| Formula | Symmetry | Functional | Remark | Result |
|---|---|---|---|---|
| InCrTeO6 | #163 | r²SCAN+U and HSE06 | - | low-frequency dielectric constant 10.7 |
| CaAs | #189 | r²SCAN+SOC | The undoped crystal's own electrons and holes change the coefficient by 10 μV/K or more up to 10¹⁹ per cm³ at 300 K, up to 10²⁰ at 600 K and up to 10²⁰ at 900 K, and the second set's often at heavier doping and lower temperature too. Those values, of which some even have their sign reversed, hang on the gap, and on giving electrons and holes the same relaxation time. r2SCAN can close a real gap. HSE06 gives these bands a gap of 0.27 eV | Seebeck coefficient at zero doping and 300 K with 1/τ(E) ∝ DOS(E) -52 μV/K; Seebeck coefficient at zero doping and 600 K with 1/τ(E) ∝ DOS(E) -55 μV/K; Seebeck coefficient at zero doping and 900 K with 1/τ(E) ∝ DOS(E) -65 μV/K |